DFT results

CeAgAsO [P4/nmm] by DFT (r2SCAN) -> interband imaginary permittivity ε″ at 3 eV 3.0, interband imaginary permittivity ε″ at 5 eV 7.7
Ra3In2Bi4 [C2/m] by r2SCAN+rVV10 -> interband imaginary permittivity ε″ at 0.5 eV 7.4, interband imaginary permittivity ε″ at 0.75 eV 9.0, interband imaginary permittivity ε″ at 1 eV 16, interband imaginary permittivity ε″ at 1.25 eV 14, interband imaginary permittivity ε″ at 1.5 eV 11, interband imaginary permittivity ε″ at 2 eV 13
calcium gold nitride Ca4AuN2 [Cmcm] by DFT (r2SCAN) -> interband imaginary permittivity ε″ at 3 eV 7.1, interband imaginary permittivity ε″ at 5 eV 2.9
Ti-Ni-Rh compound Ti2Ni3Rh3 [Pmmm] by DFT (r2SCAN) -> interband imaginary permittivity ε″ at 3 eV 26, interband imaginary permittivity ε″ at 5 eV 7.4
Y6P3SeS2 [C2/m] by DFT (r2SCAN) -> interband imaginary permittivity ε″ at 3 eV 4.9, interband imaginary permittivity ε″ at 5 eV 7.3
Sb4Te2Se [R-3m] by r2SCAN+rVV10 -> interband imaginary permittivity ε″ at 0.5 eV 19, interband imaginary permittivity ε″ at 0.75 eV 19, interband imaginary permittivity ε″ at 1 eV 21, interband imaginary permittivity ε″ at 1.25 eV 25, interband imaginary permittivity ε″ at 1.5 eV 38, interband imaginary permittivity ε″ at 2 eV 44
niobium selenide Nb2Se [C2/m] by DFT (r2SCAN) -> interband imaginary permittivity ε″ at 0.5 eV 81, interband imaginary permittivity ε″ at 0.75 eV 52, interband imaginary permittivity ε″ at 1 eV 40, interband imaginary permittivity ε″ at 1.25 eV 33, interband imaginary permittivity ε″ at 1.5 eV 28, interband imaginary permittivity ε″ at 2 eV 21
Rh-Zn-In compound Rh3ZnIn3 [R-3m] by DFT (r2SCAN) -> interband imaginary permittivity ε″ at 3 eV 6.6, interband imaginary permittivity ε″ at 5 eV 7.2
D03 Ni3Sn by DFT (r2SCAN) -> interband imaginary permittivity ε″ at 0.5 eV 24, interband imaginary permittivity ε″ at 0.75 eV 22, interband imaginary permittivity ε″ at 1 eV 19, interband imaginary permittivity ε″ at 1.25 eV 15, interband imaginary permittivity ε″ at 1.5 eV 14, interband imaginary permittivity ε″ at 2 eV 12
Hf-Ti-Rh compound HfTi2Rh [P4/mmm] by DFT (r2SCAN) -> interband imaginary permittivity ε″ at 0.5 eV 79, interband imaginary permittivity ε″ at 0.75 eV 58, interband imaginary permittivity ε″ at 1 eV 39, interband imaginary permittivity ε″ at 1.25 eV 36, interband imaginary permittivity ε″ at 1.5 eV 32, interband imaginary permittivity ε″ at 2 eV 22
La-Zn-Al compound LaZnAl [Imma] by DFT (r2SCAN) -> interband imaginary permittivity ε″ at 3 eV 11, interband imaginary permittivity ε″ at 5 eV 8.9
Hf-V-W compound HfVW [Imma] by DFT (r2SCAN) -> interband imaginary permittivity ε″ at 0.5 eV 70, interband imaginary permittivity ε″ at 0.75 eV 54, interband imaginary permittivity ε″ at 1 eV 40, interband imaginary permittivity ε″ at 1.25 eV 35, interband imaginary permittivity ε″ at 1.5 eV 27, interband imaginary permittivity ε″ at 2 eV 34
Sc-Mg-Ni compound ScMgNi [Cmcm] by DFT (r2SCAN) -> interband imaginary permittivity ε″ at 3 eV 10, interband imaginary permittivity ε″ at 5 eV 4.0
Ra-Au compound Ra4Au [Pm-3m] by DFT (r2SCAN) -> interband imaginary permittivity ε″ at 0.5 eV 41, interband imaginary permittivity ε″ at 0.75 eV 39, interband imaginary permittivity ε″ at 1 eV 19, interband imaginary permittivity ε″ at 1.25 eV 21, interband imaginary permittivity ε″ at 1.5 eV 18, interband imaginary permittivity ε″ at 2 eV 10
MgTiPd2Cu2Al2 [P-4m2] by DFT (r2SCAN) -> interband imaginary permittivity ε″ at 3 eV 17, interband imaginary permittivity ε″ at 5 eV 9.1
Ni-Pt-Zn compound Ni4Pt5Zn [P4/mmm] by DFT (r2SCAN) -> interband imaginary permittivity ε″ at 3 eV 12, interband imaginary permittivity ε″ at 5 eV 5.6